Computed values

crystal; symmetry; case; method; remark; result
ullmannite-type BiIrS; -; -; DFT (r2SCAN); -; "mean phonon frequency (Bi) 124 cm-1; mean phonon frequency (Ir) 137 cm-1; mean phonon frequency (S) 295 cm-1"
Cd2ZnSe2S; Cmc2_1; selenium vacancy (VSe), at the chemical potential limit most favorable to the defect; r2SCAN+rVV10 with HSE06 band edges; -; "formation energy with Fermi level at valence band top (charge +2) -0.41 eV; formation energy with Fermi level at valence band top (charge +1) 0.97 eV; formation energy with Fermi level at valence band top (charge 0) 1.33 eV; formation energy with Fermi level at valence band top (charge -1) 3.95 eV; formation energy with Fermi level at valence band top (charge -2) 6.31 eV"
Zn3BeS4; I-42m; S on Zn's site, site 4d at 0 0.5 0.25, in the growth that favours it most; r2SCAN with HSE06 band edges; -; "formation energy with Fermi level at valence band top (charge +3) 1.79 eV; formation energy with Fermi level at valence band top (charge +2) 1.48 eV; formation energy with Fermi level at valence band top (charge +1) 1.60 eV; formation energy with Fermi level at valence band top (charge 0) 2.49 eV; formation energy with Fermi level at valence band top (charge -1) 4.65 eV; formation energy with Fermi level at valence band top (charge -2) 6.95 eV"
BaPbSnO4; Cmcm; -; DFT (r2SCAN); -; volume 15.8 Å³/atom
BaNiAs2; Cmcm; -; PBEsol+DMFT; -; "largest lasting moment of a d shell in the paramagnet 0.099 μB; largest instantaneous moment of a d shell 1.001 μB; mass enhancement of the quasiparticles 1.236"
silver hexafluorosilicate (Ag2SiF6); C2/m; -; DFT (r2SCAN); -; "field gradient Vzz (Ag) 3.61 ×10²¹ V/m²; field gradient's asymmetry (Ag) 0.97; field gradient Vzz (Si) 0.092 ×10²¹ V/m²; field gradient's asymmetry (Si) 0.97"
Ti2AuAl3; R-3m; -; DFT (r2SCAN); -; "shear modulus 83.9 GPa; Young's modulus 207 GPa; Poisson ratio 0.23; density 6.42 g/cm³; hydrostatic bulk modulus 126 GPa; universal anisotropy index 0.09"
I4/mmm In(101)/R3m GeTe(11-20) interface; -; -; r2SCAN+rVV10 with HSE06 band edges; this method failed a lab check: a barrier's change between two metals on one substrate; electron barrier 0.569 eV
K3Mn2Br2F5; I4/mmm; -; r2SCAN+U; -; magnetic moment 0.00 μB/atom
ScCo4Sn2Ge4; I-42m; (100) slab, 9.7 Å slab; HSEsol; doubtful: it includes the strain energy of another functional's geometry; surface energy 1.75 J/m2
LiC5H3O4N2·H2O; P1; -; r2SCAN and r2SCAN+rVV10; -; static dielectric constant 4.0
Gd5As2O10I; C2/m; -; DFT (r2SCAN); -; volume 15.5 Å³/atom
AgZnInSe3; Cm; fluorine at the selenium position (FSe), Wyckoff site 2a, (x, y, z) = (0.5, 0, 0.27), atomic chemical potentials minimizing the defect formation energy; r2SCAN+rVV10 with HSE06 band edges; further charges may be stable; "formation energy with Fermi level at valence band top (charge +1) 0.71 eV; formation energy with Fermi level at valence band top (charge -1) 2.40 eV"
SrZrBr6; C2/m; -; r2SCAN+rVV10; -; "nearest neighbours (Zr–Br) 2.61 Å; nearest neighbours (Sr–Br) 3.02 Å"
La4AgIn; P21/m; -; DFT (r2SCAN); -; "shear modulus 14.9 GPa; Young's modulus 39.7 GPa; Poisson ratio 0.33; density 6.70 g/cm³; hydrostatic bulk modulus 39.6 GPa; universal anisotropy index 0.38"
C3H9Cl3GaOP; Cc; -; r2SCAN and r2SCAN+rVV10; -; "electronic permittivity 2.48; ionic permittivity 1.19; refractive index 1.58; birefringence 0.018; reflectance below the gap 0.050; electronic polarisability 18.9 Å³ per formula unit"
Ca2Ni3Ga4; Fmmm; -; DFT (r2SCAN); -; "width of hyperbolic range 0.00 eV; mean interband ε2 from 800 to 2500 nm 50"
NaPr2OsO6; P21/c; -; DFT (r2SCAN); "4f levels left out; 4f moments left out"; "gap slope with pressure -8.8 meV/GPa; computed gap slope with log volume 1.09 eV; computed least direct gap slope with log volume 1.09 eV; log moment slope with log volume 0.08; hydrostatic bulk modulus 123 GPa"
NaLiBeS2; Ima2; -; DFT (PBEsol); -; formation energy -1.14 eV/atom
MnPd2O6; P-31m; neutral oxygen vacancy (VO), 27-atom host supercell; DFT (PBEsol); -; "net spin moment of the cell 9 μB; largest spin moment on one atom 2.918 μB"
Ca3Pd9AuB2; P-3m1; -; DFT (r2SCAN); -; "permittivity at 633 nm (ε1) -3.8; permittivity at 633 nm (ε2) 23"
MnSi on amorphous HfSiO4; -; -; DFT (r2SCAN); "a learned potential made the glass; this method failed a lab check: effective work function on HfO₂"; effective work function 4.530 eV
Sr2MgZn; P4/mmm; (110) surface, 13.7 Å film; DFT (LDA); -; density of states within about 0.2 eV of the Fermi level 0.844 states/eV per atom
SrCaZn; I4mm; -; DFT (r2SCAN); -; "interband ε2 (0.5 eV) 57; interband ε2 (0.75 eV) 34; interband ε2 (1 eV) 18; interband ε2 (1.25 eV) 16; interband ε2 (1.5 eV) 15; interband ε2 (2 eV) 6.7"